With PBEsol+DMFT at 600 K with a fixed double counting, we obtain for Cr4ZnGaC2 (space group #194) (double counting: fixed, bands: pbesol, kelvin: 600) a magnetic-ion share of the DMFT DOS at the gap edge where that share is smaller (0 if gapless or if a wide band sets the gap) of 0.00 %. Calculations on CrN (space group #216) (double counting: fixed, bands: pbesol, kelvin: 600) with PBEsol+DMFT at 600 K with a fixed double counting yield a magnetic-ion share of the DMFT DOS at the gap edge where that share is smaller (0 if gapless or if a wide band sets the gap) of 0.00 %. Calculations on CrFe3As4 (space group #6) with r²SCAN+DMFT at 600 K with a fixed double counting yield a magnetic-ion share of the DMFT DOS at the gap edge where that share is smaller (0 if gapless or if a wide band sets the gap) of 0.00 %. Calculations on FeGaSi (space group Fddd) with r²SCAN+DMFT at 600 K with a fixed double counting yield a magnetic-ion share of the DMFT DOS at the gap edge where that share is smaller (0 if gapless or if a wide band sets the gap) of 0.00 %. With PBEsol+DMFT at 600 K with a fixed double counting, we obtain for Ba3Fe4Zn2As4P2 (space group #107) a magnetic-ion share of the DMFT DOS at the gap edge where that share is smaller (0 if gapless or if a wide band sets the gap) of 0.00 %. Calculations on Ti4Co6Rh2In3Ge (space group #166) (double counting: fixed, bands: r2scan, kelvin: 600) with r²SCAN+DMFT at 600 K with a fixed double counting yield a magnetic-ion share of the DMFT DOS at the gap edge where that share is smaller (0 if gapless or if a wide band sets the gap) of 0.00 %. With PBEsol+DMFT at 600 K, we obtain for MnHf2MoN2 (space group #99) (double counting: following, bands: pbesol, kelvin: 600) a magnetic-ion share of the DMFT DOS at the gap edge where that share is smaller (0 if gapless or if a wide band sets the gap) of 0.00 %. With r²SCAN+DMFT at 600 K with a fixed double counting, we obtain for Hf2Fe3Si (space group P63/mmc) a magnetic-ion share of the DMFT DOS at the gap edge where that share is smaller (0 if gapless or if a wide band sets the gap) of 0.00 %.